First-principles data

WCrMnGa in F-43m, No. 216 / r²SCAN / interband ε2 (0.5 eV) 30 / interband ε2 (0.75 eV) 12 / interband ε2 (1 eV) 13 / interband ε2 (1.25 eV) 12 / interband ε2 (1.5 eV) 18 / interband ε2 (2 eV) 24
RhCuZnGa in Pmmm, No. 47 / r²SCAN / interband ε2 (3 eV) 11 / interband ε2 (5 eV) 11